Simulation summary

[PBEsol against the same structure] γ''-NbNi3 [I4/mmm], compare: structure: PBEsol total energy minus that of the lower structure in the attempt's report = 8 meV per atom